Computed values

We ran r²SCAN on orthorhombic NbZr₂C₃ (space group Pnma) and found that its volume-normalised absorption cross-section of a small spherical particle in water over 400–700 nm is 10 μm²/μm³ and its volume-normalised absorption cross-section of a small spherical particle in water over 700–1350 nm is 12 μm²/μm³.
When monoclinic PtIr₂Ge₄ (space group C2/m) is calculated with r²SCAN, the volume-normalised absorption cross-section of a small spherical particle in water over 400–700 nm is 11 μm²/μm³ and the volume-normalised absorption cross-section of a small spherical particle in water over 700–1350 nm is 5.1 μm²/μm³.
When Au3Zn4 (space group R-3m) is calculated with r²SCAN, the volume-normalised absorption cross-section of a small spherical particle in water over 400–700 nm is 19 μm²/μm³ and the volume-normalised absorption cross-section of a small spherical particle in water over 700–1350 nm is 2.1 μm²/μm³.
We ran r²SCAN on Mg2RhZn (space group Cmcm) and found that its volume-normalised absorption cross-section of a small spherical particle in water over 400–700 nm is 19 μm²/μm³ and its volume-normalised absorption cross-section of a small spherical particle in water over 700–1350 nm is 6.4 μm²/μm³.
When tetragonal Ir₂NbTiCa (space group I-4m2) is calculated with r²SCAN, the volume-normalised absorption cross-section of a small spherical particle in water over 400–700 nm is 14 μm²/μm³ and the volume-normalised absorption cross-section of a small spherical particle in water over 700–1350 nm is 7.3 μm²/μm³.
When tetragonal LaCaB₁₂ (space group P4/mmm) is calculated with r²SCAN, the volume-normalised absorption cross-section of a small spherical particle in water over 400–700 nm is 6.1 μm²/μm³ and the volume-normalised absorption cross-section of a small spherical particle in water over 700–1350 nm is 20 μm²/μm³.
When tetragonal InRh₂Sc₃ (space group P4/mmm) is calculated with r²SCAN, the volume-normalised absorption cross-section of a small spherical particle in water over 400–700 nm is 18 μm²/μm³ and the volume-normalised absorption cross-section of a small spherical particle in water over 700–1350 nm is 7.2 μm²/μm³.
When orthorhombic MoTa₇ (space group Cmmm) is calculated with r²SCAN, the volume-normalised absorption cross-section of a small spherical particle in water over 400–700 nm is 15 μm²/μm³ and the volume-normalised absorption cross-section of a small spherical particle in water over 700–1350 nm is 5.2 μm²/μm³.